r²SCAN gives rhombohedral Sc₈C₃S₄F [No. 166] an elastic constant C11 of 233 GPa, an elastic constant C12 of 60.7 GPa, an elastic constant C13 of 65.2 GPa, an elastic constant C33 of 232 GPa, an elastic constant C44 of 94.0 GPa and an elastic constant C14 of -7.4 GPa.

PET-OMat-S (machine-learned potential) gives NiPtAl2 [P4/mmm] a formation energy from the elements of -0.78 eV atom⁻¹.

HSE06 gives the (100) gamma-bismuth pyrostannate surface (outermost layer a half layer of Bi₂Sn₂, subsurface O, from the bulk band edges) a surface electron affinity (EA) of 2.14 eV.

r²SCAN predicts that the (100) monoclinic TaHfLaCa₃O₉ surface [No. 14] has a surface energy per unit area of 1.24 J/m².

r²SCAN gives tetragonal ScAl₃ (scandium trialuminide) [No. 139] a real part of the dielectric constant at a wavelength of 633 nm of 2.1 and an ε″(633 nm) of 32.

r2SCAN shifted to the HSE06 gap gives rhombohedral VAl₃Mg₂S₈ [No. 166] a refractive index perpendicular to the c axis at 589 nm of 2.33 and a real part of the refractive index for E ∥ c at 589 nm of 2.41.

r²SCAN gives orthorhombic AlPt₂PdZr₃Mg₂ [No. 38] an aluminum 3p occupation number per atom of 2.5 and an Al 3p-band center vs. EF (occupied states) of -3.03 eV.

r2SCAN + SOC predicts that hole carriers in trigonal Ga₂Mg₂Se₅ [No. 164] (remark: The undoped crystal's own electrons and holes change the coefficient by 10 μV/K or more up to 10¹⁸ per cm³ at 900 K, and the second set's often at heavier doping and lower temperature too. Those values hang on the gap, and on giving electrons and holes the same relaxation time. r2SCAN usually makes a gap too narrow. HSE06 gives these bands a gap of 1.24 eV) has an absolute Seebeck coefficient S(T = 300 K) at doping level N = 1e+18 cm⁻³ of 468 uV/K, an absolute Seebeck coefficient S(T = 300 K) at doping level N = 1e+19 cm⁻³ of 271 uV/K, an absolute Seebeck coefficient S(T = 300 K) at doping level N = 1e+20 cm⁻³ of 103 uV/K and an absolute Seebeck coefficient S(T = 300 K) at doping level N = 1e+21 cm⁻³ of 64 uV/K.

r2SCAN+rVV10 predicts that monoclinic CdCa₂Cl₆ [No. 12] has a CB effective mass mn* within the layers of 0.51 m_0, a m*_DOS (electrons) of 0.54 m_0, an effective density of states in the conduction band at 300 K of 1e+19 cm⁻³, an energy difference between the first and second conduction bands of 1.50 eV, a hole effective mass mh* of 2.5 m_0 and an intralayer hole effective mass of 4.3 m_0.

PET-OMat-S (machine-learned potential) gives orthorhombic Zn₆Cu₃Ta₂Hf [No. 35] a volume per atom of 15.0 A^3/atom.

Experimentally, BiO(NO3) (phase not stated) has a density of 4.93 g/cm³ (298 K). r2SCAN+rVV10 gives orthorhombic BiO(NO₃) (bismuthyl nitrate) [No. 39] a convex hull distance ΔE_hull of 43 meV/atom, a cohesive energy (E_coh) of 3.89 eV atom⁻¹, a mass per unit volume of 6.08 g/cm3 and a formation energy per atom including spin-orbit coupling of -0.690 eV atom⁻¹.

r²SCAN gives Zr3AuZn2 [P4/mmm] a bulk modulus of 122 GPa.

r2SCAN+rVV10 predicts that the (101̄) monoclinic SnPr₃Te₂ surface [No. 15] has a WF of 3.35 eV.

r²SCAN gives Nb6P2N [C2/m] an elastic constant C46 of 1.2 GPa.

HSE06 predicts that cubic InRh₂Mg [No. 225] has an electronic density of states near the Fermi level (within about 0.2 eV) of 0.263 states/eV per atom.

r²SCAN gives monoclinic Pt₃LuBa₄O₁₂ [No. 12] a N(EF) of 0.40 per eV per atom.

HSE06 predicts that monoclinic Al₂InNAs₂ [No. 8] (at 8 GPa) has a theoretical energy band gap of 0.00 eV.

r2SCAN + SOC predicts that monoclinic Cu₃Pt₂Fe₂ [No. 12] has a Pt orbital moment for magnetization along the b axis of 0.082 μB.

r2SCAN+rVV10 gives an Ag₂BaGeS₄(001) [I4̄2m]/HfO₂(111̄) [P2₁/c] junction a W_sep of 0.55 J/m², a minimum interfacial distance of 2.34 angstrom and an interface dipole Δ of 0.18 eV.

r²SCAN gives 3R beta-CuSCN [R3m] a specific heat capacity at constant volume cV (T = 298 K) of 0.636 J/g·K.

r2SCAN+D4 predicts that monoclinic SbAsSeS₂ [No. 14] has a net magnetic moment μ of 0.00 μB per atom.

r²SCAN gives tetragonal Mo₅V₄Ta [No. 123] a N_5d(EF) of Ta in states/(eV·Ta atom) of 0.37, a N_3d(EF) of V in states/(eV·V atom) of 0.62 and a N_4d(EF) of Mo in states/(eV·Mo atom) of 0.50.

r²SCAN gives cubic PtMgBa₂O₆ [No. 225] an ε2^inter(3 eV) of 0.29 and an ε2^inter(5 eV) of 3.4.

r²SCAN predicts that orthorhombic GaNi₃Sc₃ [No. 63] has a gallium 4p occupation number per atom of 2.8 and a Ga 4p-band center vs. EF (occupied states) of -3.08 eV.

r²SCAN predicts that hexagonal Zr₄SbN₂S [No. 187] has a modulus of rigidity of 93.4 GPa, a Young's modulus of elasticity of 235 GPa, a Poisson coefficient of 0.26, a mass per unit volume of 7.00 g/cm3, a bulk modulus of 163 GPa and a universal elastic anisotropy (AU) of 0.20.

r²SCAN gives orthorhombic Ni₅SrB₂ [No. 71] a ħω_p (intraband, unscreened) of 3.79 eV, a lowest unscreened intraband plasma energy over electric-field directions of 2.87 eV, an energy of the lowest plasmon mode of 13.38 eV, a localised surface plasmon Q factor (−ε1/ε2) for 633 nm light of 0.27, a solar absorptivity of the opaque material of 40 % and a daylight transmission at 10 nm thickness of 23 %.

r2SCAN+rVV10 gives BaLaAuSe2S [Cmcm] a maximum phonon frequency of 263 cm^-1, an average phonon frequency ⟨ω⟩ of 119 cm^-1, a Debye temperature from the first moment of the phonon density of states of 229 K, a widest phononic band gap of 8 cm^-1, an E_ZPE of 22.2 meV/atom and a specific heat capacity at constant volume cV (T = 298 K) of 0.218 J/g·K.

r2SCAN+rVV10 gives monoclinic Ba₃Ge₄P₆ [No. 11] an effective electron mass in the a direction of 0.16 m_0, an electron effective mass perpendicular to the ab plane of 1.2 m_0 and an electron effective mass along [010] of 1.9 m_0.

r²SCAN gives orthorhombic Zn₂Pd₃Sc [No. 65] an ε2^inter(3 eV) of 15 and an ε2^inter(5 eV) of 7.7.

r²SCAN gives hexagonal Cs₃B₆H₁₂S₄Br [No. 186] (remark: without LO-TO splitting) a highest Γ-point phonon frequency of 2530 cm^-1.

r²SCAN gives LaCuSe2 [P21/c] a phonon free energy at 50 K of 22 meV/atom, a phonon free energy at 100 K of 16 meV/atom, a phonon free energy at 200 K of -9 meV/atom, a phonon free energy at 298 K of -46 meV/atom, a phonon free energy at 600 K of -202 meV/atom and a phonon free energy at 1000 K of -470 meV/atom.

r2SCAN+U+rVV10 predicts that monoclinic Li₂Ni(CO₃)₂·4H₂O [No. 14] has a volume magnetization μ0M of 0.13 T.